Computed values

Ti₃TaAl₂N₂ in P3m1 by PET-MAD-S 1.6 (machine-learned potential) => unit cell volume (8 atoms) 106.5 Å³
Si₂BAs in R3m by DFT-r2SCAN => cell volume V (hexagonal axes) 203.2 Å³, number of formula units Z 3
RbOs₂O₆ beta-pyrochlore by RPBE => conventional cell volume 1087 Å³, number of formula units Z 8
ZrIrCoAl in F4̄3m by HISS => conventional cell volume (16 atoms) 242.6 Å³
Mo₃Ni₂AgAl₁₅ in Cm by DFT-HSE06 (remark: doubtful: the cell isn't fully relaxed) => unit cell volume 641.7 Å³, number of atoms in the cell 42
BaSr2O3 in Cmcm by DFT (LDA) => unit cell volume 411.0 Å³, number of atoms in the cell 24, volume per atom 17.12 Å³
Bi₂CuHf₄S₁₁Cl in P2₁/m by r2SCAN+rVV10 => unit-cell volume (Z = 2) 867.5 Å³
galena (PbS) in Fm3̄m by optB88-vdW => volume of the conventional unit cell (8 atoms) 215.3 Å³, volume per atom 26.91 Å³